Computed values

Cs<sub>2</sub>RbPdO<sub>2</sub> (cesium rubidium palladium oxide) (Pnnm) was studied in hybrid DFT (HSE06), where its largest magnitude of the magnetisation integrated over one Pd-centred atomic sphere equals 0.51 Bohr magnetons and its largest magnitude of the magnetisation integrated over one O-centred atomic sphere equals 0.21 Bohr magnetons.
intermetallic CrPt (P4/mmm) was studied in DFT (r2SCAN) (remark: not the ground state), where its electronic DOS in a window of about ±0.4 eV centered on the Fermi energy equals 1.080 states/eV per atom, its DOS spin polarization near E<sub>F</sub> equals 24.55 % and its highest spin moment of any atom equals 1.738 Bohr magnetons. When CrPt (CuAu (L1_0) type, P4/mmm) is measured, the ordered moment is 2.24 μB (for Cr, 298 K, neutron diffraction).